Simulation summary

[DD-RSH-CAM] Rb2Li14Pb3O14 (Immm, no. 71), nitrogen-on-oxygen substitution, at fractional coordinates (0, 0.19, 0.37), position 8l (remark: further charges may be stable): transition level ε(0/−) measured from the VBM = 3.22 eV, transition level ε(0/−) measured down from the CBM = 1.79 eV
[r2SCAN with HSE06 band edges] Mg2Zn3SeS4 (I-4m2, no. 119), selenium vacancy (remark: further charges may be stable): transition level ε(2+/0) measured from the VBM = 1.73 eV, transition level ε(2+/0) measured down from the CBM = 1.80 eV, transition level ε(0/−) measured from the VBM = 3.36 eV, transition level ε(0/−) measured down from the CBM = 0.17 eV
[DFT-r2SCAN] amorphous Nb2O5, interstitial Cl, mean over sites (remark: the same calculation in HSE06 failed its lab check; a learned potential made the glass): transition level ε(+/0) measured from the VBM = 1.64 eV, transition level ε(0/−) measured from the VBM = 0.63 eV, transition level ε(+/−) measured from the VBM = 1.14 eV
[r2SCAN with HSE06 band edges] yttrium orthovanadate (YVO4) (Cmcm, no. 63), magnesium-on-yttrium substitution: transition level ε(+/0) measured from the VBM = 0.98 eV, transition level ε(+/0) measured down from the CBM = 3.90 eV, transition level ε(0/−) measured from the VBM = 1.09 eV, transition level ε(0/−) measured down from the CBM = 3.79 eV
[DFT-HSE06] BaMg2Sb2 (P-3m1), Li on Mg's site: transition level ε(0/−) measured from the VBM = 0.03 eV, transition level ε(0/−) measured down from the CBM = 1.33 eV
[DFT-HSE06] Sr2GeO4 (Fddd), As on Ge's site: transition level ε(+/−) measured from the VBM = 4.30 eV, transition level ε(+/−) measured down from the CBM = 0.93 eV
[DFT-HSE06] Sr2Zr3O8 (C2/m), interstitial O (remark: further charges may be stable): transition level ε(3+/2+) measured from the VBM = 0.32 eV, transition level ε(3+/2+) measured down from the CBM = 5.18 eV, transition level ε(2+/0) measured from the VBM = 0.96 eV, transition level ε(2+/0) measured down from the CBM = 4.55 eV, transition level ε(0/2−) measured from the VBM = 2.66 eV, transition level ε(0/2−) measured down from the CBM = 2.85 eV
[DFT-HSE06] calcium scandate (CaSc2O4) (Fd-3m, no. 227), oxygen interstitial: transition level ε(+/0) measured from the VBM = 0.77 eV, transition level ε(+/0) measured down from the CBM = 4.81 eV, transition level ε(0/2−) measured from the VBM = 2.94 eV, transition level ε(0/2−) measured down from the CBM = 2.63 eV